Calculated properties

According to DFT-PBE, chromium nitride (CrN) (space group #139) has a unit cell volume (Z = 2) of 35.36 Å³ and a volume per atom of 8.841 Å³.